At the DFT (PBE) level, CsCl-type PdMn (remark: not the ground state) shows a unit cell volume (Z = 1) of 30.45 Å³ and a volume per atom of 15.23 Å³.
At the SOGGA level, Pb4Zn2Se3Te3 in C2/m, monoclinic shows a unit cell volume of 647.7 Å³ and a number of formula units Z of 2.
According to DFT (PBEsol), SnSi2Ge3 in P3m1 has a unit cell volume (6 atoms) of 141.9 Å³.
At the DFT (PBEsol) level, Sc2TiZn in P4/mmm, tetragonal shows a unit cell volume of 75.70 Å³ and a number of formula units Z of 1.
According to DFT (PBEsol), Hf3Ag in Pm-3m, cubic has a conventional cell volume of 79.78 Å³ and a number of formula units Z of 1.
According to r2SCAN meta-GGA, RhTaO4 in Cmmm, orthorhombic has a unit cell volume (Z = 2) of 133.8 Å³.
According to MACE-MPA-0 (machine-learned potential), Ag2Bi2ZrO4Se2 in I4/mmm has a volume of the conventional unit cell (Z = 2) of 370.6 Å³.
At the SevenNet-0 (machine-learned potential) level, FeNiPt5 in Imm2, orthorhombic shows a cell volume V of 200.8 Å³ and a number of formula units Z of 2.
According to DFT (PBEsol), Cu2As in P4/nmm has a unit-cell volume of 82.34 Å³ and a number of atoms in the cell of 6.
According to r2SCAN meta-GGA, TaMnPd6 in P4/mmm has a conventional cell volume of 120.5 Å³ and a number of atoms in the cell of 8.
According to r2SCAN meta-GGA, CaPoO3 in Pnma, orthorhombic has a volume of the conventional unit cell (Z = 4) of 301.6 Å³.
According to r2SCAN meta-GGA, YBiSb2O8 in C2 has a unit-cell volume (24 atoms) of 310.1 Å³.
According to HSE06 hybrid DFT, spinel FeCr2S4 in Fd-3m has a cell volume of 1013 Å³ and a number of atoms in the cell of 56.
According to DFT (PBE), orthorhombic CsPbCl3 in Pnma, orthorhombic has a unit-cell volume of 709.2 Å³ and a number of formula units Z of 4.
According to N12, cubic antiperovskite Sr3NSb has a unit cell volume of 136.2 Å³ and a number of formula units Z of 1.
At the PET-OMat-S (machine-learned potential) level, Nb2Mn2FeAl in Cmcm shows a cell volume V (24 atoms) of 331.4 Å³.
According to OFR2, alabandite (MnS) has a cell volume of 131.6 Å³ and a number of formula units Z of 4.
At the TM level, α-cristobalite SiO2 shows a cell volume V (12 atoms) of 158.8 Å³ and a volume per atom of 13.23 Å³.
At the DFT (PBEsol) level, InAu2Sb in Pm shows a cell volume of 85.46 Å³, a number of formula units Z of 1 and a volume per atom of 21.37 Å³.
At the SevenNet-l3i5 (machine-learned potential) level, BaCaHf2O6 in Pmm2, orthorhombic shows a volume of the conventional unit cell of 144.6 Å³, a number of atoms in the cell of 10 and a volume per atom of 14.46 Å³.
At the DFT (PBEsol) level, In5AlAs4N2 in Pmm2 shows a volume of the unit cell of 264.7 Å³, a number of atoms in the cell of 12 and a volume per atom of 22.06 Å³.
At the DFT (PBEsol) level, Li2TaNbO6 in R3, rhombohedral shows a volume of the conventional unit cell (hexagonal axes) of 315.3 Å³, a number of atoms in the cell of 30 and a volume per atom of 10.51 Å³.
According to PET-MAD-S 1.6 (machine-learned potential), Na2SrSiS4 in I-42m, tetragonal has a unit cell volume (16 atoms) of 375.0 Å³.
According to r2SCAN0, cubic BaSnO3 has a unit cell volume of 68.95 Å³ and a number of formula units Z of 1.
According to r2SCAN meta-GGA, Ag3WO3F3 in R3, rhombohedral has a conventional cell volume (hexagonal axes) of 420.6 Å³ and a number of formula units Z of 3.
According to r2SCAN+rVV10, LaAuSi in P-6m2, hexagonal has a unit cell volume (Z = 1) of 69.51 Å³.
According to r2SCAN meta-GGA, Fe7Al in I4/mmm, tetragonal (remark: doubtful) has a volume of the unit cell of 190.0 Å³ and a number of formula units Z of 2.
At the GFN1-xTB (tight binding) level, Ge13Sn3 in Cm shows a conventional cell volume (32 atoms) of 823.2 Å³.
At the r2SCAN meta-GGA level, AcPO4 in P6222, hexagonal shows a cell volume V (18 atoms) of 316.3 Å³.
According to PET-OMAD-S (machine-learned potential), Sr2AsH in P4/mmm has a cell volume (4 atoms) of 101.9 Å³ and a volume per atom of 25.47 Å³.
At the r2SCAN+rVV10 level, 6H-PbI2 shows a cell volume V (Z = 3) of 381.6 Å³ and a volume per atom of 42.40 Å³.
At the r2SCAN meta-GGA level, HfZrIrW3 in R3m, rhombohedral shows a cell volume V (hexagonal axes) of 321.2 Å³ and a number of atoms in the cell of 18.